First-principles data

| crystal | symmetry | method | result |
|---|---|---|---|
| ZrTi2 | I4/mmm | PET-OMat-S (machine-learned potential) | cell volume (6 atoms) 115.0 Å³; volume per atom 19.16 Å³ |
| N$_3$TaW$_2$ | P-6m2 | PBE | unit cell volume (Z = 1) 63.11 Å³ |
| MgZn2C3N6 | C2/m | r²SCAN | unit-cell volume 256.3 Å³; number of atoms in the cell 24 |
| Zn₄SSeTe₂ | Cm | PET-OMat-S (machine-learned potential) | volume of the unit cell 410.6 Å³; number of formula units Z 2 |
| Zn3InScO6 | R3m | MACE-MPA-0 (machine-learned potential) | unit cell volume (hexagonal axes) 426.3 Å³; number of atoms in the cell 33 |
| Pb2PdBr6 | P21/c | r²SCAN+rVV10 | volume of the conventional unit cell (Z = 2) 523.3 Å³; volume per atom 29.07 Å³ |
| hcp Mg | - | EAM (force field) | unit cell volume (2 atoms) 45.56 Å³ |
| F$_6$HgPb$_2$ | Immm | HSE06 | unit cell volume (Z = 2) 296.1 Å³ |
| C$_2$Sc$_2$Ti | C2/m | PBEsol | volume of the conventional unit cell (Z = 4) 282.6 Å³; volume per atom 14.13 Å³ |
| Sr7Nb2O12 | R-3 | MS2 | volume of the unit cell (hexagonal axes) 1957 Å³; number of atoms in the cell 126 |
| GeLa$_4$O$_4$Pb$_3$ | I4mm | PBEsol | unit cell volume (Z = 2) 546.7 Å³ |
| RaAs2O6 | P-31m | r²SCAN | cell volume V (9 atoms) 126.6 Å³ |
| HgTe | F-43m | Stillinger-Weber (force field) | cell volume (Z = 4) 269.6 Å³ |
| BLaNi$_2$ | P6$_2$22 | PBE | unit cell volume 175.0 Å³; number of formula units Z 3 |
| Cl$_4$Nb | C2/m | r²SCAN+rVV10 | conventional cell volume 485.8 Å³; number of formula units Z 4 |
| Hf$_2$S$_6$Zr | C2/m | PBE+D3(BJ) | conventional cell volume 390.7 Å³; number of formula units Z 2; volume per atom 21.71 Å³ |
| AcBiLi | P-6m2 | r²SCAN+rVV10 | unit-cell volume 89.01 Å³; number of atoms in the cell 3 |
| GeMn$_{16}$Si | C2/m | vdW-DF2 | volume of the conventional unit cell 418.4 Å³; number of formula units Z 2 |
| Mg$_8$SiSn$_3$ | Pm-3m | PET-OMat-S (machine-learned potential) | unit cell volume 300.4 Å³; number of atoms in the cell 12 |
| BLi$_6$O$_8$P$_3$ | Pm | r²SCAN+rVV10 | volume of the unit cell 774.0 Å³; number of atoms in the cell 72 |
| C$_{20}$H$_{13}$BrO$_5$ | P-1 | r²SCAN+rVV10 | volume of the unit cell (Z = 2) 760.5 Å³ |
| ordered Ba₀.₅Ca₀.₅ZrO₃ | Amm2, #38 | PBEsol | unit-cell volume 286.4 Å³; number of atoms in the cell 20; volume per atom 14.32 Å³ |
| Ge$_2$Si$_4$Ti$_3$ | C222 | r²SCAN | conventional cell volume (18 atoms) 262.5 Å³ |
| MoRhTa$_6$ | Cmmm | HISS | volume of the conventional unit cell (16 atoms) 270.6 Å³ |
| Pd4GeSn | P-6m2 | MACE-MPA-0 (machine-learned potential) | unit cell volume 98.53 Å³; number of formula units Z 1; volume per atom 16.42 Å³ |
| MgO$_2$Ti | P-6m2 | r²SCAN | volume of the unit cell (Z = 1) 37.92 Å³ |
| LuTiTaO6 | P21/c | PBE0 | volume of the conventional unit cell 414.4 Å³; number of formula units Z 4 |
| Sn2C3Si3 | Amm2 | revTPSS | unit cell volume (Z = 2) 239.6 Å³; volume per atom 14.98 Å³ |
| Ag$_{12}$In$_2$Sn | I4/m | PBEsol | unit cell volume (30 atoms) 528.2 Å³; volume per atom 17.61 Å³ |
| GeTaTi | I4/mmm | HSE06 | unit cell volume 203.2 Å³; number of formula units Z 4 |
| pyrite-type OsTe$_2$ | - | rVV10 | unit-cell volume 282.5 Å³; number of atoms in the cell 12 |
| CaIr$_2$Mn$_5$ | Amm2 | PBE | volume of the conventional unit cell 254.6 Å³; number of formula units Z 2 |